{"formula": "Al5Ti", "sg": "Amm2", "xc": "HSE03", "conventional cell volume [Å³]": 193.6, "number of atoms in the cell": 12}
{"formula": "Ir7V", "sg": "P-6m2", "xc": "SevenNet-l3i5 (machine-learned potential)", "conventional cell volume (Z = 1) [Å³]": 114.8, "volume per atom [Å³]": 14.35}
{"formula": "NiMgO3", "sg": "P-31c", "xc": "r2SCAN+rVV10", "conventional cell volume [Å³]": 184.8, "number of atoms in the cell": 20, "volume per atom [Å³]": 9.240}
{"formula": "HfMgO3", "sg": "P4mm", "xc": "rev-vdW-DF2", "conventional cell volume (Z = 1) [Å³]": 68.29}
{"formula": "GaCu2RhSc4", "sg": "R-3m", "xc": "DFT (r2SCAN)", "conventional cell volume (hexagonal axes) [Å³]": 415.7, "number of formula units Z": 3, "volume per atom [Å³]": 17.32}
{"formula": "Al2Ti", "sg": "P21/m", "xc": "DFT-PBEsol", "conventional cell volume (Z = 2) [Å³]": 94.98}
{"formula": "BeGeN2", "sg": "I-42d", "xc": "MACE-MPA-0 (machine-learned potential)", "conventional cell volume (16 atoms) [Å³]": 151.4}
{"formula": "ScKTe2", "sg": "R-3m", "xc": "r2SCAN+rVV10", "conventional cell volume (hexagonal axes) [Å³]": 383.4, "number of formula units Z": 3}
{"formula": "Au6PdCd", "sg": "I4/mmm", "xc": "DFT (LDA)", "conventional cell volume (16 atoms) [Å³]": 265.5, "volume per atom [Å³]": 16.60}
{"formula": "bixbyite Ni2O3", "xc": "HISS", "conventional cell volume [Å³]": 733.0, "number of formula units Z": 16}
{"formula": "Pt12Si3Ge", "sg": "P-42m", "xc": "HSE12s", "conventional cell volume [Å³]": 234.3, "number of formula units Z": 1, "volume per atom [Å³]": 14.64}
{"formula": "BiPd5Se2", "sg": "I4/mmm", "xc": "vdW-DF3-opt2", "conventional cell volume [Å³]": 302.7, "number of formula units Z": 2, "volume per atom [Å³]": 18.92}